With PBEsol, we obtain for Ga2MoNaF6 (space group Fm-3m) a minimum optical phonon frequency ω_min at the Γ point (imaginary modes negative) of -107.7 cm^-1.